Calculated properties

1. Co₆Rh₄PtIr (P1, #1): r²SCAN (remark: another spin order may be lower) net moment per formula unit 16.91 μB
2. FeSrCO₂ (P4/mmm, #123): PBE (remark: another spin order may be lower) net moment per formula unit 1.71 μB
3. CaLaGa2 (Amm2): r²SCAN net moment per formula unit 0.00 μB
4. MnVF6 (R-3): r2SCANh net moment per formula unit 0.00 μB